DFT results

VNi7 (Fm-3m) / PET-OMat-S (machine-learned potential) / volume of the unit cell (32 atoms): 350.4 Å³
zircon-type lutetium orthophosphate (I41/amd, #141) / r2SCAN / volume of the unit cell: 275.0 Å³ / number of atoms in the cell: 24
IrNi7 (Fm-3m, #225) / r2SCAN / volume of the unit cell: 356.4 Å³ / number of formula units Z: 4
MnPd2F6 (P21, #4) / r²SCAN+U / volume of the unit cell (18 atoms): 245.7 Å³ / volume per atom: 13.65 Å³
Na2PdF4 (P4/mmm) / r²SCAN+rVV10 / volume of the unit cell: 94.08 Å³ / number of formula units Z: 1 / volume per atom: 13.44 Å³
tricobalt tetraoxide (Fd-3m, #227) / PET-OMat-S (machine-learned potential) / volume of the unit cell: 539.1 Å³ / number of formula units Z: 8
TaGaF6 (Fm-3m) / r²SCAN+SOC / volume of the unit cell: 742.0 Å³ / number of atoms in the cell: 32 / volume per atom: 23.19 Å³
Y3InO (C2/c, #15) / r2SCAN / volume of the unit cell (Z = 4): 480.8 Å³ / volume per atom: 24.04 Å³
Sc5Pd4Si6 (Immm, #71) / PBE / volume of the unit cell (Z = 2): 503.7 Å³ / volume per atom: 16.79 Å³
bismuth indate (Pna21, #33) / r2SCAN / volume of the unit cell (20 atoms): 283.0 Å³
AlBN2 (Pmn21, #31) / PBEsol / volume of the unit cell (Z = 2): 64.07 Å³ / volume per atom: 8.009 Å³
Zr2TaIr (P42/mmc, #131) / LDA / volume of the unit cell (Z = 2): 143.1 Å³
Zr5TiSn2 (Pm, #6) / PET-OMAD-S (machine-learned potential) / volume of the unit cell: 167.3 Å³ / number of formula units Z: 1 / volume per atom: 20.92 Å³
YCr (Pbcm, #57) / r2SCAN / volume of the unit cell (64 atoms): 1511 Å³
CuMg2Se6 (Pnnm) / r²SCAN+rVV10 / volume of the unit cell: 390.6 Å³ / number of atoms in the cell: 18
PdAuSn8 (C222, #21) / MACE-MPA-0 (machine-learned potential) / volume of the unit cell: 507.9 Å³ / number of atoms in the cell: 20